{"compound": "monoclinic AlGaIn3Sb5", "space_group": "Pm, no. 6", "method": "PET-OMAD-S (machine-learned potential)", "unit-cell volume [Å³]": 643.9, "number of formula units Z": 2}
{"compound": "orthorhombic CdN2H6Br2", "space_group": "Cmm2, no. 35", "method": "r2SCAN+rVV10", "cell volume V (Z = 2) [Å³]": 291.7}
{"compound": "orthorhombic Sn2PbSrO6", "space_group": "Amm2, no. 38", "method": "PBE", "volume of the conventional unit cell (20 atoms) [Å³]": 279.4, "volume per atom [Å³]": 13.97}
{"compound": "tetragonal SnCo2Fe8Ge", "space_group": "I4/mmm, no. 139", "method": "PBEsol", "unit cell volume (24 atoms) [Å³]": 281.1}
{"compound": "GaAl3P2As2", "space_group": "P3m1", "method": "r2SCAN+D3(BJ)", "unit cell volume [Å³]": 171.6, "number of formula units Z": 1}
{"compound": "orthorhombic Ag4BaO3", "space_group": "Pbcm, no. 57", "method": "r2SCAN", "cell volume V [Å³]": 579.2, "number of atoms in the cell": 32}
{"compound": "cubic RhMnPo", "space_group": "F-43m, no. 216", "method": "r2SCAN", "volume of the unit cell [Å³]": 250.8, "number of atoms in the cell": 12}
{"compound": "monoclinic CuRuLa3", "space_group": "C2/m, no. 12", "method": "r2SCAN", "unit-cell volume [Å³]": 536.6, "number of atoms in the cell": 20}
{"compound": "In2PAs", "space_group": "P-4m2", "method": "r2SCAN+D3(BJ)", "volume of the unit cell [Å³]": 106.8, "number of formula units Z": 1}
{"compound": "KTl2TaTe4", "space_group": "I-42m", "method": "r2SCAN+rVV10", "unit cell volume [Å³]": 579.2, "number of atoms in the cell": 16}
{"compound": "monoclinic WTiS4", "space_group": "Cm, no. 8", "method": "GFN1-xTB (tight binding)", "remark": "doubtful: it relaxed to a cell whose proportions differ from the given one's by over 8%", "cell volume V [Å³]": 200.5, "number of formula units Z": 2}
{"compound": "monoclinic La4GeAsTe2", "space_group": "P2/m, no. 10", "method": "MACE-MPA-0 (machine-learned potential)", "unit cell volume (Z = 1) [Å³]": 259.4}
{"compound": "Ni2Cu", "space_group": "Immm", "method": "r2SCAN", "cell volume V (6 atoms) [Å³]": 64.76, "volume per atom [Å³]": 10.79}
{"compound": "TiCo", "space_group": "Pm-3m", "method": "optB86b-vdW", "volume of the conventional unit cell (2 atoms) [Å³]": 25.75, "volume per atom [Å³]": 12.88}
{"compound": "tetragonal Au2Hf", "space_group": "I4/mmm, no. 139", "method": "SCAN", "unit cell volume (6 atoms) [Å³]": 107.0, "volume per atom [Å³]": 17.83}
{"compound": "monoclinic Nb4V", "space_group": "C2/m, no. 12", "method": "HSEsol", "remark": "doubtful: it relaxed to a cell whose proportions differ from the given one's by over 8%", "unit-cell volume (10 atoms) [Å³]": 165.7, "volume per atom [Å³]": 16.57}
{"compound": "orthorhombic Pu2CuKTe4", "space_group": "Cmcm, no. 63", "method": "r2SCAN+rVV10", "volume of the unit cell (32 atoms) [Å³]": 1030, "volume per atom [Å³]": 32.20}
{"compound": "GdWC2", "space_group": "Pnma", "method": "PBE+U", "unit cell volume (16 atoms) [Å³]": 214.9, "volume per atom [Å³]": 13.43}
{"compound": "trigonal CeSrO3", "space_group": "P3m1, no. 156", "method": "r2SCAN", "unit cell volume [Å³]": 76.70, "number of formula units Z": 1, "volume per atom [Å³]": 15.34}
{"compound": "trigonal Al3Ga5Se8", "space_group": "P3m1, no. 156", "method": "PET-MAD-S 1.6+D3(BJ) (machine-learned potential)", "unit cell volume [Å³]": 391.8, "number of formula units Z": 1}
{"compound": "rhombohedral AlVFe2", "space_group": "R3m, no. 160", "method": "r2SCAN", "unit-cell volume (hexagonal axes) [Å³]": 1088, "number of formula units Z": 24}
{"compound": "tetragonal InAgNa2P2", "space_group": "P-4m2, no. 115", "method": "PET-OMAD-S (machine-learned potential)", "unit cell volume [Å³]": 126.1, "number of formula units Z": 1}
{"compound": "Mg2GeZnO4", "space_group": "P4/mmm", "method": "r2SCAN", "cell volume [Å³]": 84.32, "number of formula units Z": 1}
{"compound": "NiRh2", "space_group": "P4/nmm", "method": "r2SCAN", "cell volume (6 atoms) [Å³]": 76.80}